{"compound": "Ba2CrWO6", "space_group": "I4/mmm", "method": "r²SCAN+U", "electron effective mass m* [m_e]": 1.20}
{"compound": "Mn2VAl", "space_group": "P4/mmm", "method": "r2SCAN", "formation energy [eV/atom]": -0.31}
{"compound": "Zr2InC MAX phase", "method": "r2SCAN", "mean atomic volume [Å³ per atom]": 18.4}
{"compound": "RbCuPuCl5", "space_group": "C2/c", "method": "r²SCAN+U", "calculated electronic band gap [eV]": 1.11}
{"compound": "MnAuAl2", "space_group": "P4/mmm", "method": "r2SCAN", "CIE 1976 lightness": 79, "CIELAB a*": -3, "CIELAB b*": 9, "chroma (C*ab)": 9}
{"compound": "Hf2Pt9Ga", "space_group": "P4/mmm", "method": "r2SCAN", "calculated band gap with SOC [eV]": 0.00}
{"compound": "Tc2FeSi", "space_group": "Fm-3m", "method": "r2SCAN", "maximum local magnetic moment [μB]": 2.64, "magnetisation μ0M [T]": 0.00, "Fermi-level spin polarization magnitude [%]": 0.00, "FM stabilisation energy against the most favourable competing order [meV per magnetic atom]": -17}
{"compound": "MgAs2Te4", "space_group": "R-3m", "method": "r²SCAN+rVV10", "formation energy [eV/atom]": -0.26}
{"compound": "V5Mo6Al", "space_group": "Cmmm", "method": "r2SCAN", "magnetization M [μB/atom]": 0.18}
{"compound": "Pnma Mg2SiO4(010) on P-4m2 HgCdTe2(100) [zincblende (110)]", "method": "r²SCAN+rVV10", "W_sep [J/m^2]": 0.71, "shortest interatomic distance across the interface [angstrom]": 2.13, "dipole potential step across the interface [eV]": -0.13}
{"compound": "(10-10)-oriented RhCu5 surface", "space_group": "R32", "system": "3.8 Å thick film", "method": "r2SCAN", "mean density of states in a window of roughly ±0.2 eV centred on EF [states/eV per atom]": 0.635}
{"compound": "Li2CeSnS4", "space_group": "P2/m", "method": "HSE06", "max abs(m) in Ce atomic spheres [μB]": 0.98}
{"compound": "BaZnMnSe3", "space_group": "Cmcm", "method": "r²SCAN+rVV10", "electron density-of-states effective mass [m_e]": 0.68, "conduction-band effective DOS at 300 K [cm⁻³]": 1.4e+19, "separation between the lowest conduction band and the next one of the same spin [eV]": 0.25, "hole mass [m_e]": 1.0, "hole DOS effective mass [m_e]": 1.6, "valence band effective density of states Nv at 300 K [cm⁻³]": 5.2e+19}
{"compound": "TiVS2Se2", "space_group": "P-3m1", "method": "rVV10", "elastic stiffness constant C13 [GPa]": 15.65, "elastic stiffness constant C33 [GPa]": 48.40, "elastic stiffness constant C44 [GPa]": 14.67, "largest single-site spin moment (m_max) [μB]": 0.854, "ν (Hill average)": 0.227}
{"compound": "Y2CoNi4Si3", "space_group": "P-4m2", "system": "uniaxial [100] strain of -2%", "method": "r2SCAN", "cell length c [angstrom]": 9.584, "ρ_calc [g/cc]": 6.332, "avg. NN distance rNN [angstrom]": 2.436, "min. Y–1NN distance [angstrom]": 2.982, "maximum distance from Y to its first-shell neighbors [angstrom]": 3.124, "average transverse strain [%]": 0.580}
{"compound": "Cd2P6O17", "space_group": "P21/c", "system": "In on Cd's site", "method": "r²SCAN with HSE06 band edges", "remark": "By its imaginary polar vibration the perfect crystal would distort at 0 K, and these numbers are for the undistorted form", "0–0 transition energy for hole capture starting from charge state -1 [eV]": 4.77, "lattice reorganization energy λ (h⁺ capture, initial q = -1) [eV]": 1.61, "average vibrational quantum for hole capture by a center of charge -1 [meV]": 61, "classical hole capture barrier (q = -1) [eV]": 1.55, "peak photon energy emitted if hole capture by the -1 charge state is radiative [eV]": 3.16, "luminescence band width at 300 K for capture of a hole by the defect with charge -1 [eV]": 0.81}
{"compound": "CaMgSi2", "space_group": "Pnma", "method": "r2SCAN", "imaginary part of the interband dielectric function at 3 eV": 17, "imaginary part of the interband dielectric function at 5 eV": 7.4}
{"compound": "Sr2FeRh2", "space_group": "C2/c", "method": "r2SCAN", "number of 3d electrons per iron atom in filled states": 6.4, "occupied Fe 3d band center relative to the Fermi level [eV]": -3.68, "number of 4d electrons per rhodium atom in filled states": 8.8, "occupied Rh 4d band center relative to the Fermi level [eV]": -2.12}
{"compound": "NiCuAl2", "space_group": "P4/mmm", "method": "PBEsol", "elastic stiffness constant C13 [GPa]": 130.8, "elastic stiffness constant C33 [GPa]": 183.0, "elastic stiffness constant C44 [GPa]": 117.5, "ν (Hill average)": 0.299, "polycrystalline longitudinal sound velocity [km s⁻¹]": 6.416, "transverse elastic wave velocity in the polycrystal [km s⁻¹]": 3.436}
{"compound": "(11-1)-oriented CrSnO4 surface", "space_group": "P2_1/c", "system": "O termination above O and Cr2Sn2O4, from the bulk band edges", "method": "HSE06", "surface ionisation energy [eV]": 7.08}
{"compound": "TiSn9O20", "space_group": "C2/m", "system": "holes", "method": "r²SCAN+SOC", "Seebeck coefficient at 300 K and a carrier concentration of 1e+18 cm⁻³ [uV/K]": 550, "Seebeck coefficient at 300 K and a carrier concentration of 1e+19 cm⁻³ [uV/K]": 353, "Seebeck coefficient at 300 K and a carrier concentration of 1e+20 cm⁻³ [uV/K]": 169, "Seebeck coefficient at 300 K and a carrier concentration of 1e+21 cm⁻³ [uV/K]": 47}
{"compound": "Cu2NbO4F", "space_group": "P2_1/c", "method": "r²SCAN+U+rVV10", "mean atomic volume [Å³ per atom]": 11.7}
{"compound": "MnCoTe", "space_group": "F-43m", "system": "-1.5% uniaxial strain along [111]", "method": "rMS-RPBEl", "magnetization M [μB/atom]": 1.33}
{"compound": "Mn8Sn2B3", "space_group": "Pmmn", "method": "r2SCAN", "DOS at the Fermi level [per eV per atom]": 0.41}
{"compound": "K2NiCl6", "space_group": "Fm-3m", "method": "r²SCAN+U+rVV10", "electron effective mass m* [m_e]": 0.76}
{"compound": "L12 TiPd3", "method": "SevenNet-l3i5 (machine-learned potential)", "remark": "without LO-TO splitting", "maximum zone-center phonon frequency (no LO-TO splitting) [cm-1]": 213}
{"compound": "LiPd2Si", "space_group": "Fm-3m", "method": "r2SCAN", "ρ_calc [g/cc]": 8.00, "signed distance to the hull of all other phases (positive above) [meV per atom]": -28, "cohesive energy Ec [eV/atom]": 4.29, "DOS at the Fermi level [per eV per atom]": 0.38}
{"compound": "CaYbH2Cl2", "space_group": "P4mm", "system": "temperature: 300 K", "method": "r2SCAN", "median velocity of phonons carrying heat along the best-conducting direction [km s⁻¹]": 1.6, "median lifetime of phonons carrying heat along the best-conducting direction [ps]": 6.4}
{"compound": "lead tetrafluoride", "space_group": "I4/mmm", "method": "r²SCAN+rVV10", "bulk modulus B0 [GPa]": 50}
{"compound": "C10H22O4SeSn2", "space_group": "P-1", "method": "r²SCAN+rVV10", "single-crystal elastic constant C11 [GPa]": 19.9, "single-crystal elastic constant C12 [GPa]": 8.4, "single-crystal elastic constant C13 [GPa]": 9.5, "single-crystal elastic constant C22 [GPa]": 32.3, "single-crystal elastic constant C23 [GPa]": 8.4, "single-crystal elastic constant C33 [GPa]": 13.9}
{"compound": "Ti on CdS(0001)", "method": "r²SCAN with HSE06 band edges", "remark": "this method failed a lab check: a barrier's change between two contacts on one III–V crystal; this method failed a lab check: a barrier's change between two nitrides or other such compounds on Si or Ge", "φBn [eV]": -0.375, "φBp [eV]": 2.54, "measured": "Ti on CdS: Schottky barrier for electrons = 0.84 eV (n-type)"}
{"compound": "V8Rh", "space_group": "I4/mmm", "system": "uniaxial [001] strain of -1.2%", "method": "PBEsol", "softest optical mode frequency at q = 0 (negative if unstable) [cm-1]": 149.7}